With HSE06 + spin-orbit coupling, we obtain for KSnSb [P63mc] a undoped Seebeck coefficient with scattering by density of states (300 K) of 641 μV/K, a undoped Seebeck coefficient with scattering by density of states (600 K) of 309 μV/K and a undoped Seebeck coefficient with scattering by density of states (900 K) of 185 μV/K. Calculations on IrO6Sr2Ta [Fm-3m] with r²SCAN shifted to the HSE06 gap yield a refractive index at long wavelengths of 2.23, an electronic permittivity of 4.97, a refractive index at 589 nm of 2.31, a Abbe number of 22, an onset of direct absorption at 1 per μm of 4.29 eV and a calculated onset above band gap of 0.81 eV. Calculations on YAlN2 [P3m1] with PBEsol yield a hole mass (harmonic mean over directions) of 1.895 m_e, a shear modulus (Hill average) of 42.50 GPa, a Young's modulus (Hill average) of 115.7 GPa, an elastic constant C11 of 199.9 GPa and an elastic constant C12 of 92.67 GPa. Calculations on Al on Mg's site in SrMg3SiN4 [I41/a] (site 16f at 0.02 0.41 0.56, in the growth that favours it most) with r²SCAN with HSE06 band edges yield a formation energy with Fermi level in mid gap of -0.06 eV. With r2SCAN, we obtain for Cu3LaO12Rh4 [Im-3] an energy of formation of -1.27 eV/atom. Calculations on BiO4P4Sb3 [P1] with MACE-MPA-0+D3(BJ) (machine-learned potential) yield an energy of formation of -0.82 eV/atom. With HSE06, we obtain for a random alloy of Sn0.37Hf0.63Se2 [P-3m1] a calculated band gap with spin-orbit coupling of 0.75 eV. With r2SCAN, we obtain for Ag5Mg2Pt13 [R-3m] a density of 16.61 g/cm³, an energy above competing phases of 27 meV/atom, a cohesive energy of 4.84 eV/atom and a states at Fermi level of 0.78 per eV per atom. With r2SCAN, we obtain for CaLaPt [P4/mmm] a resistivity times mean free path along worst axis of 34.2 ×10⁻¹⁶ Ω m². Calculations on Cl6CoPuRb [C2] with r²SCAN+U+rVV10 yield a site moments (Co) of -2.68 μB and a site moments (Pu) of 4.70 μB. With r2SCAN, we obtain for a neutral Sn interstitial (Sn(i)) in PbRb4SnZn2 [Amm2] (32-atom cell, from the pure elements) (remark: doubtful: this method may have relaxed the cell to another structure than the given one) a defect formation energy of 0.87 eV. Calculations on CuHfS4Y [Imma] with r2SCAN yield a rms displacement at 298 K (Y, a) of 0.098 Å, a rms displacement at 298 K (Y, b) of 0.087 Å, a rms displacement at 298 K (Y, c) of 0.096 Å, a rms displacement at 298 K (Cu, a) of 0.105 Å, a rms displacement at 298 K (Cu, b) of 0.144 Å and a rms displacement at 298 K (Cu, c) of 0.114 Å. Calculations on TaNb2Fe [I4/mmm] with r2SCAN yield an electrons per atom (filled shells, Ta 5d) of 4.0, a band centre from the Fermi level (filled shells, Ta 5d) of -2.14 eV, an electrons per atom (filled shells, Nb 4d) of 4.3, a band centre from the Fermi level (filled shells, Nb 4d) of -2.04 eV, an electrons per atom (filled shells, Fe 3d) of 6.8 and a band centre from the Fermi level (filled shells, Fe 3d) of -2.22 eV. With r²SCAN+rVV10, we obtain for BaCa2OSb2Sr [I4mm] (at 300 K) a median speed (heat carriers along the worst direction) of 1.6 km/s and a median lifetime (heat carriers along the worst direction) of 29 ps. Calculations on electrons in SbSe [Imm2] with r²SCAN + spin-orbit coupling (remark: The undoped crystal's own electrons and holes change the coefficient by 10 μV/K or more up to 10¹⁹ per cm³ at 300 K, up to 10²⁰ at 600 K and up to 10²⁰ at 900 K, and the second set's often at heavier doping and lower temperature too. Those values, of which some even have their sign reversed, hang on the overlap, and on giving electrons and holes the same relaxation time. r2SCAN can close a real gap. HSE06 gives these bands a gap of 0.02 eV) yield a Seebeck coefficient at 900 K (doping 1e+18 per cm³) of -20 μV/K, a Seebeck coefficient at 900 K (doping 1e+19 per cm³) of -29 μV/K, a Seebeck coefficient at 900 K (doping 1e+20 per cm³) of -105 μV/K and a Seebeck coefficient at 900 K (doping 1e+21 per cm³) of -88 μV/K. Calculations on Al8Au3Ni [Pm-3m] with EAM (force field) yield a lowest optical phonon at the zone centre (negative if imaginary) of -48.15 cm⁻¹. Calculations on GaHgO5Pa [C2/c] with r2SCAN yield an electrons per atom (filled shells, Pa 6d) of 1.6, a band centre from the valence band top (filled shells, Pa 6d) of -2.99 eV, an electrons per atom (filled shells, Pa 5f) of 1.5, a band centre from the valence band top (filled shells, Pa 5f) of -1.75 eV, an electrons per atom (filled shells, O 2p) of 4.8 and a band centre from the valence band top (filled shells, O 2p) of -2.03 eV. Calculations on Ac2CoO8Pu [P-1] with r²SCAN+U yield an energy above hull of 96 meV/atom, a density of 8.07 g/cm³ and a formation energy with spin-orbit coupling of -2.775 eV/atom. With r2SCAN, we obtain for Ag6F12Sn [R-3] a mean phonon frequency of 188 cm-1, a Debye temperature of the mean phonon frequency of 361 K, a widest phonon gap of 72 cm-1, a zero point energy of 35.0 meV/atom and an isochoric specific heat at 298 K of 0.434 J/(g K). Calculations on Ta at the Hf position (TaHf) (site 2 of 2) in AsHf [R3m] (1 in 14) with SOGGA yield a density of states within about 0.4 eV of the Fermi level of 0.365 states/eV per atom. With r2SCAN, we obtain for Al4CaLaPd2 [Amm2] a shear modulus of 33.9 GPa, a Young's modulus of 87.5 GPa, a Poisson ratio of 0.29, a density of 4.96 g/cm³, a hydrostatic bulk modulus of 65.2 GPa and a universal anisotropy index of 1.1. Calculations on niobium-germanium(110) (Pm-3n) on zirconia(110) (Pca21), lattice match 2 with r²SCAN+rVV10 with HSE06 band edges (remark: this method failed a lab check: a barrier's change between two metals on one substrate) yield an electron barrier of 1.22 eV and a hole barrier of 4.28 eV. Calculations on SrNi2Si2 [I4/mmm] with RPA@r²SCAN yield an energy of formation of -0.49 eV/atom. Calculations on Ca at the In position (CaIn) in delafossite copper indium oxide (1 in 7) with PBEsol yield a net spin moment of the cell of 1 μB and a largest spin moment on one atom of 0.114 μB. With HSE06, we obtain for Mg5SrTe6 [C2/m] a calculated smallest direct gap of 1.996 eV and a hole mass (harmonic mean over directions) of 0.320 m_e. With r2SCAN, we obtain for the Na–Li complex (Na(Zn)–Li(i)) in zincite (zinc(II) oxide) (remark: a level of Na_Zn may be missing) a binding energy (positive if they attract) (Na_Zn(-1) + Li_i(+1) → Na_Zn–Li_i(0)) of 0.63 eV. With r²SCAN+rVV10, we obtain for C15H14ClN3O5 [P-1] an energy above hull of 360 meV/atom, a cohesive energy of 4.89 eV/atom and a density of 1.63 g/cm³. Calculations on CaCeO4Rb2 [P2/m] with r2SCAN yield a r2SCAN gap without the coupling of 2.39 eV. With r2SCAN, we obtain for Pb4SSe2Te [P2/m] (+0.8% biaxial strain in the (001) plane) a volume of 30.4 Å³/atom. Calculations on La3RuBi [P63/mmc] with r²SCAN+rVV10 yield an interband ε2 (3 eV) of 19 and an interband ε2 (5 eV) of 8.1. Calculations on CuIO2Sr2 [R-3m] (-2.4% biaxial strain in the (0001) plane) with LDA yield a calculated band gap of 2.53 eV. With r²SCAN+rVV10, we obtain for the nickel arsenide (10-10) (P63/mmc)/germanium dioxide (10-11) (P3121) interface a shortest distance across of 1.83 Å.